crystal	symmetry	functional	net magnetization [μB per atom]
orthorhombic B3 V1 W4	Cmcm	r2SCAN	0.00
Gd2Cu2In	P4/mbm	r2SCAN	3.06
Ca2FeNpO6	P-1	r2SCAN+U	0.50
monoclinic B2 Ni1 O4	C2/c	r2SCAN+U	0.00